Calculated properties

HfRhPtAl [I-4m2]; DFT (r2SCAN) (remark: doubtful); Drude ħω_p (ab-plane component) 1.949 eV; unscreened plasma frequency along c 3.607 eV; ab-plane ρ × λ 65.60 10⁻¹⁶ Ω m²